First-principles data

[r²SCAN+U] trigonal FeSnSbO6 (P-31c, no. 163): maximum spin moment within an atomic sphere = 4.10 μ_B, mean spin-splitting energy over the uppermost 1 eV of the occupied bands = 0.019 eV, avg. spin splitting (CBM to CBM + 1 eV) = 0.005 eV, energy of the lowest competing magnetic order relative to the lowest altermagnetic order = 6.4 meV per magnetic atom
[r²SCAN+rVV10] CsCeHgTe3 (Cmcm): maximum spin moment within an atomic sphere = 1.05 μ_B, energy of the lowest competing magnetic order relative to the lowest altermagnetic order = -0.8 meV per magnetic atom
[r²SCAN] monoclinic Mn2Pd2PtCu2 (C2/m, no. 12): maximum spin moment within an atomic sphere = 4.05 μ_B
[r²SCAN] trigonal VCr3Ga2C2 (P3m1, no. 156): maximum spin moment within an atomic sphere = 1.61 μ_B
[r²SCAN] monoclinic SrFe2Ge2 (C2/m, no. 12): maximum spin moment within an atomic sphere = 2.77 μ_B
[r²SCAN+U] triclinic La2CuRuO6 (P-1, no. 2): maximum spin moment within an atomic sphere = 1.16 μ_B
[r²SCAN] orthorhombic TaCrAl (Amm2, no. 38): maximum spin moment within an atomic sphere = 2.46 μ_B
[r²SCAN] Mn2Sb3 (R-3c): maximum spin moment within an atomic sphere = 3.59 μ_B, energy of the lowest competing magnetic order relative to the lowest altermagnetic order = -4.8 meV per magnetic atom
[r²SCAN] V5Mo2Cr (Pbam): maximum spin moment within an atomic sphere = 1.04 μ_B
[r²SCAN+U] Sr4Mn3O10 (I4/mmm): maximum spin moment within an atomic sphere = 2.54 μ_B
[r²SCAN+U] CuNpO4 (P21/c): maximum spin moment within an atomic sphere = 0.97 μ_B, mean spin-splitting energy over the uppermost 1 eV of the occupied bands = 0.035 eV, avg. spin splitting (CBM to CBM + 1 eV) = 0.038 eV, energy of the lowest competing magnetic order relative to the lowest altermagnetic order = 1.3 meV per magnetic atom
[r²SCAN+U] CrVO3 (R-3): maximum spin moment within an atomic sphere = 2.41 μ_B